Calculated properties

When orthorhombic Be1 N2 Th1 [Cmcm, orthorhombic] is calculated with r2SCAN, the splitting of the top two valence bands is 0.74 eV.
We ran r2SCAN on orthorhombic Ga2 Ru1 [Fddd, orthorhombic] and found that its splitting of the top two valence bands is 0.90 eV.
We ran r2SCAN on monoclinic K2 Li1 O4 Pa1 [P2/m, monoclinic] and found that its splitting of the top two valence bands is 0.71 eV.
We ran r2SCAN+rVV10 on triclinic C₂₉H₂₉NO₈S₂ [P1, triclinic] and found that its splitting of the top two valence bands is 0.00 eV.
When orthorhombic Ga2 H6 O7 Rb2 [Aea2, orthorhombic] is calculated with r2SCAN, the splitting of the top two valence bands is 0.00 eV.
When trigonal Dy1 O8 Rb1 Se2 [P-3, trigonal] is calculated with r2SCAN, the splitting of the top two valence bands is 0.00 eV.
We ran r2SCAN on rhombohedral I6 O18 Rb2 Sn1 [R-3, rhombohedral] and found that its splitting of the top two valence bands is 0.00 eV.
When tetragonal C₂H₂CaO₄ [P4₃2₁2, tetragonal] is calculated with r2SCAN+rVV10, the splitting of the top two valence bands is 0.00 eV.
When orthorhombic B6 Cl1 Na2 O10 Rb1 [P2₁2₁2₁, orthorhombic] is calculated with r2SCAN, the splitting of the top two valence bands is 0.00 eV.
We ran r2SCAN+rVV10 on rhombohedral Cl6 Cu2 Pt1 [R-3, rhombohedral] and found that its splitting of the top two valence bands is 0.00 eV.
We ran r2SCAN on cubic Ca8 N4 Pd1 [F-43m, cubic] and found that its splitting of the top two valence bands is 1.53 eV.
We ran r2SCAN on monoclinic As1 F4 Tl1 [C2, monoclinic] and found that its splitting of the top two valence bands is 0.86 eV.
We ran r2SCAN+rVV10 on C12H26Br2N2O2 [P-1] and found that its splitting of the top two valence bands is 0.01 eV.
We ran r2SCAN+rVV10 on monoclinic Br6 Pb1 Pt1 [C2/c, monoclinic] and found that its splitting of the top two valence bands is 0.00 eV.
We ran r2SCAN+rVV10 on C10H7F2MnO2 [P-1] and found that its splitting of the top two valence bands is 0.00 eV.
We ran r2SCAN+rVV10 on monoclinic La1 Rb1 S4 Ti1 [P2₁/m, monoclinic] and found that its splitting of the top two valence bands is 0.04 eV.